First-principles data

Crystal & Symmetry & System & Functional & Photon energy at which the absorption coefficient reaches 10 μm⁻¹ [eV] & 589 nm reflectivity [%] & n at 589 nm & Im(ñ) at 589 nm & n at 193 nm & Im(ñ) at 193 nm & measured \\
\hline
brookite TiO2 & Pbca & - & HSE06 & 4.407 & 17.79 & 2.459 & 0.000 & 1.867 & 1.760 & refractive index 2.6 (brookite, at 500 nm) \\
Pb$_{3}$O$_{4}$ & Pbam, orthorhombic & - & PBEsol & 2.203 & 27.50 & 3.156 & 0.375 & 1.865 & 1.759 & Pb3O4 (P42/mbc): refractive index 2.4 (pigment, visible light) \\
zircon ScVO$_{4}$ & - & uniaxial strain ∥ [001]: -3.6% & r2SCANh & 4.915 & 14.44 & 2.226 & 0.000 & 2.518 & 0.940 & - \\
Ba3SiS3O2 & Cmm2 & - & PBEsol & 3.253 & 16.60 & 2.375 & 0.000 & 2.159 & 1.872 & - \\
ScWN$_{3}$ & Pmc2$_{1}$, orthorhombic & - & HSE06 & 3.233 & 29.08 & 3.341 & 0.000 & 2.235 & 2.209 & - \\
C$_{5}$N$_{4}$ & R3c, rhombohedral & +3% equibiaxial strain in (11$\bar{2}$0) & r2SCAN+rVV10 & 6.404 & 7.431 & 1.750 & 0.000 & 2.647 & 0.158 & - \\